Crystal, Space group, Case, Functional, "Average κL at 300 K without isotope scattering (PBEsol, phonon BTE) [W/(m·K)]", "Four-phonon scattering fraction for heat-carrying phonons at 300 K (BTE, PBEsol) [%]", "Phonon mean free path at 50% cumulative lattice thermal conductivity at 300 K (BTE, PBEsol) [nm]"
ZnHgMg14O16, No. 123, "temperature: 300, grain: 20", PBEsol, 7.55, 7.2, 22.5